DFT results

Q: What does DFT-r2SCAN give for Ni9Zn2Al (space group #123)?
A: The imaginary dielectric function ε2 (interband only) at 3 eV is 9.1 and the imaginary dielectric function ε2 (interband only) at 5 eV is 7.5.

Task: estimate the DFT-r2SCAN result for SrRu2Zn2C (space group #123).
Answer: worst-axis ρ0λ 28.6 ×10⁻¹⁶ Ω m²

Task: estimate the r²SCAN+rVV10 result for alpha-BiBr.
Answer: bandgap pressure coefficient αP -155 meV/GPa, calculated change in band gap per unit volumetric strain 2.68 eV, calculated derivative of the smallest direct gap with respect to ln V 2.68 eV and B 17.3 GPa

Task: estimate the DFT-r2SCAN result for Sr4RhSb (space group #15).
Answer: Vzz(Rh) -6.92 ×10²¹ V/m² and EFG asymmetry parameter η at the Rh site 0.86

Q: What does r²SCAN+rVV10 give for AsP3 (space group #8)?
A: The shear modulus G is 26.7 GPa, the elastic modulus (E) is 62.7 GPa, the Poisson ratio is 0.18, the calculated density is 3.08 g/cm³, the B is 17.4 GPa and the universal anisotropic index is 9.2.

Q: What does vdW-DF2 give for TiMn2 (space group #194)?
A: The spin moment at the Ti site is 0.07 Bohr magnetons and the spin moment at the Mn site is 0.60 Bohr magnetons.

Task: estimate the DD-RSH-CAM result for a Si_Sn center in rutile SnO2.
Answer: full width at half maximum of the emission band at 300 K for electron capture at charge +1 0.75 eV

Task: estimate the r²SCAN shifted to the HSE06 gap+SOC result for BiSAt (space group #11).
Answer: static refractive index n(0) 3.55, optical dielectric constant 12.6, refractive index n (λ = 589 nm) 3.55, Δn (long-wavelength limit) 0.732, birefringence at 589 nm 0.141 and direct absorption onset at α = 1 μm⁻¹ 0.80 eV

Q: What does DFT-r2SCAN give for TlPb2Ta3O10 (space group #123)?
A: The band gap Eg neglecting spin-orbit coupling (r2SCAN) is 2.40 eV.

Task: estimate the r²SCAN+rVV10 result for PmP2O6Br (space group I4/mmm).
Answer: calculated density 2.75 g/cm³ and energy above the convex hull of competing phases 218 meV/atom

Task: estimate the r²SCAN+rVV10 result for AgIn5S8 (space group C2).
Answer: elastic tensor component C46 0.2 GPa

Task: estimate the r²SCAN's bands fitted to HSE06's (with spin-orbit coupling) result for BaSiAs2 (space group #122) (temperature: 600, bands: hse06, carriers: holes, doping: 19).
Answer: HSE06 band gap of the underlying bands, including spin–orbit coupling 0.87 eV

Task: estimate the DFT-r2SCAN result for Na3RhPu3S8 (space group R-3m).
Answer: partial DOS of Rh 4d states at EF per eV and Rh atom 0.022, partial DOS of Pu 6d states at EF per eV and Pu atom 0.028, partial DOS of Pu 5f states at EF per eV and Pu atom 2.38 and partial DOS of S 3p states at EF per eV and S atom 0.025

Q: What does DFT-r2SCAN give for Cu3TeS3F (space group #160) (remark: signs depend on the cell's orientation)?
A: The d15 is 19.9 pC/N, the d22 is -0.5 pC/N, the d31 is 0.3 pC/N and the d33 is 1.1 pC/N.

Q: What does r²SCAN+U+rVV10 give for RbMgVBr6 (space group #5)?
A: The μ_V is 1.85 Bohr magnetons.

Task: estimate the r²SCAN+rVV10 result for a hexagonal Zr(0001)/trigonal GaPO4(0001) junction.
Answer: shortest distance across the interface 2.22 angstrom

Q: What does r²SCAN+rVV10 give for NaCuIn2Se4 (space group #82)?
A: The energy above the hull (EAH) is 56 meV/atom, the crystal binding energy relative to isolated atoms is 3.39 eV/atom and the calculated density is 4.88 g/cm³.

Task: estimate the DFT-r2SCAN result for LaRu2Ga3 (space group #191).
Answer: V/N 17.9 Å³/atom

Q: What does r²SCAN+rVV10 give for FrRb2Ag3As2 (space group #166)?
A: The average Bader volume of Fr is 41.7 Å^3, the average Bader volume of Rb is 27.1 Å^3, the average Bader volume of Ag is 25.7 Å^3 and the average Bader volume of As is 34.3 Å^3.

Task: estimate the DFT-r2SCAN result for ScMgNiRh (space group P4mm).
Answer: E_f -0.57 eV/atom

Q: What does DFT-r2SCAN give for a P_Sb center in Al7As5Sb2 (space group #119) (sublattice concentration 1/4)?
A: The calculated max. energy gap near EF is 1.323 eV and the calculated gap between the highest occupied and lowest unoccupied levels is 1.323 eV.

Q: What does r²SCAN+rVV10 give for SrIrCl6 (space group C2/c)?
A: The DOS at EF is 0.43 per eV per atom.

Q: What does DFT-r2SCAN give for CaGa2As2 (space group #194)?
A: The shear modulus G is 45.5 GPa, the elastic modulus (E) is 110 GPa, the Poisson ratio is 0.21, the calculated density is 4.78 g/cm³, the B is 62.2 GPa and the universal anisotropic index is 0.02.
When CaGa2As2 (trigonal) is measured, the density is 4.793 g/cm³ (200 K, calculated from X-ray cell).

Task: estimate the DFT-HSE06 result for Ba2Bi2O2S3 (space group #12).
Answer: E_f -1.59 eV/atom

Q: What does r²SCAN+rVV10 give for CaNb3O6 (space group #71)?
A: The K0 is 191 GPa.

Task: estimate the DFT-r2SCAN result for ordered Hg0.5Zn0.5Te (space group #160) (temperature: 300).
Answer: lattice thermal conductivity along the c axis at 300 K (BTE, r2SCAN) 1.30 W/(m·K)

Q: What does DFT-r2SCAN give for Pd3Au3Al (space group Cmmm)?
A: The optical reflectivity R at 450 nm is 51 %, the optical reflectivity R at 550 nm is 56 %, the optical reflectivity R at 633 nm is 59 % and the optical reflectivity R at 650 nm is 59 %.

Q: What does DFT-HSE06 give for an Al_Zn center in HgZn2Se3 (space group #9) (4a (0.0, 0.42, 0.0))?
A: The donor level (0/+1) above Ev is 1.44 eV and the donor level (0/+1) below Ec is 0.00 eV.

Task: estimate the r²SCAN+rVV10 result for PuBr3F (space group #1).
Answer: total spin moment M_spin with spin–orbit coupling (SOC) 3.87 μB per formula unit

Q: What does DFT-r2SCAN give for Hf3FeC (space group #63)?
A: The magnetization M is 0.00 μB/atom.

Q: What does DFT-r2SCAN give for Yb5Sn3 (space group I4/mcm)?
A: The Yb spin moment magnitude (with SOC) is 0.09 Bohr magnetons and the total spin moment M_spin with spin–orbit coupling (SOC) is 0.08 μB per formula unit.

Q: What does DFT-r2SCAN give for Ir5Sn7 (space group #107)?
A: The superconducting energy gap is 0.026 meV, the London penetration depth λL is 86 nm, the ξ is 2300 nm, the γ (with electron-phonon mass enhancement) is 14 mJ/(K² mol of formula units), the density of states at the Fermi level for both spins is 0.35 per eV per atom and the plasma frequency is 2.7 eV.